First-principles data

At the GGA-PBE level, B2 platinum manganese shows a magnetic moment per formula unit of 0.00 μB.